DFT results

CaNi$_4$P$_2$ (space group R$\bar{3}$m) | r2SCAN meta-GGA | net magnetic moment 1.3 μB/formula unit
K$_3$Ni$_2$PaO$_6$ (space group C2/m) | r²SCAN+U | net magnetic moment 4.00 μB/formula unit
Dy$_2$Au$_3$Si$_3$ (space group Amm2) | r2SCAN meta-GGA (remark: 4f moments left out) | net magnetic moment 0.00 μB/formula unit
Y$_2$ScTiO$_6$ (space group I4/m) | r2SCAN meta-GGA (remark: another spin order may be lower) | net magnetic moment 0.86 μB/formula unit
Ni$_3$Co$_2$ (space group C2/c) | GGA-PBEsol (remark: another spin order may be lower) | net magnetic moment 5.26 μB/formula unit
NaBaMnF6 (space group Cc) | PBE+U (remark: another spin order may be lower) | net magnetic moment 4.00 μB/formula unit
YFe$_2$NiGa$_6$ (space group Pmmn) | GGA-PBE (remark: another spin order may be lower) | net magnetic moment 3.43 μB/formula unit
SrNb$_2$O$_4$ (space group Pbcm) | r²SCAN+rVV10 | net magnetic moment 0.00 μB/formula unit